Computed values

crystal & symmetry & functional & remark & total magnetic moment [μB/formula unit] \\
\hline
Cs2RuF6 & I4/mmm & DFT-r2SCAN & - & 0.00 \\
trigonal MnZnSeS & #156 & PBE+U & another spin order may be lower & 5.0 \\
rhombohedral Eu$_{3}$BO$_{7}$P & #160 & r2SCAN+rVV10 & the magnetic order is undecided & 21.0 \\
monoclinic C$_{4}$H$_{12}$CuN$_{2}$O$_{4}$ & #14 & r2SCAN+rVV10 & - & 1.00 \\
Sc2GaS & Cmcm & r2SCAN+rVV10 & - & 0.00 \\
hexagonal SnNiEr & #189 & DFT-PBE & 4f moments left out & 0.00 \\
orthorhombic GaNi$_{2}$Gd$_{6}$ & #71 & PBE+U & another spin order may be lower & 44.74 \\
NiB & Pnma & DFT-r2SCAN & - & 0.00 \\
SnGe & F-43m & DFT-r2SCAN & - & 0.00 \\
GdSb17As6S36 & P1 & r2SCAN+rVV10 & the magnetic order is undecided & 7.00 \\
InVI3 & P63/mmc & r2SCAN+rVV10 & - & 0.00 \\
rhombohedral iron sesquioxide & #167 & DFT-PBE & other calculations of this phase find no net moment & 2.0 \\
HfIrSn & P-62m & DFT-r2SCAN & - & 0.00 \\
monoclinic Cu$_{2}$BiBr$_{6}$ & #12 & r2SCAN+rVV10 & - & 1.00 \\
brannerite-type zinc metavanadate & #12 & r2SCAN+U+rVV10 & - & 0.00 \\
triclinic Mn$_{2}$CaSi$_{2}$O$_{8}$ & #1 & PBE+U & another spin order may be lower & 8.00 \\